Within r²SCAN with HSE06 band edges, a Cl$_{\mathrm{O}}$ center in Sr$_{3}$B$_{6}$O$_{11}$F$_{2}$ (space group #4) (2a site at x = 0.05, y = 0.48, z = 0.45, growth conditions giving the lowest defect formation energy) is found to have a formation energy with Fermi level in mid gap of 3.57 eV. Within r2SCAN meta-GGA, Y$_{5}$Pt$_{2}$Ag (space group #140) is found to have an energy of formation of -0.8 eV/atom. Within r²SCAN+rVV10, Pm$_{3}$TmS$_{6}$ (space group #148) is found to have a mean electron mass of 1.70 m_e. YAlB$_{4}$ (space group #65) was studied in r2SCAN meta-GGA, where its states at the Fermi level per eV per atom of its element (Y 4d) equals 0.27, its states at the Fermi level per eV per atom of its element (Al 3p) equals 0.041 and its states at the Fermi level per eV per atom of its element (B 2p) equals 0.075. Within DFT (PBEsol), YCo$_{2}$GaC (space group #63) is found to have a bulk modulus of 159 GPa. Within r²SCAN+D3(BJ), Ga2TeSe2 (space group Cm) is found to have an energy of formation of -0.5 eV/atom. Holes in Cd(CH4N2S)2(SCN)2 (space group P-1) was studied in HSE06 + SOC (remark: The holes are so heavy that they may hop rather than move in bands, which the calculation assumes), where its Seebeck coefficient at 600 K (doping 1e+18 per cm³) equals 832 μV/K, its Seebeck coefficient at 600 K (doping 1e+19 per cm³) equals 633 μV/K, its Seebeck coefficient at 600 K (doping 1e+20 per cm³) equals 435 μV/K and its Seebeck coefficient at 600 K (doping 1e+21 per cm³) equals 240 μV/K. Within r²SCAN+rVV10, TlAgBaCl$_{6}$ (space group #149) is found to have a hole mass (in the ab plane) of 6.3 m_e and a hole mass (along c) of 6.9 m_e.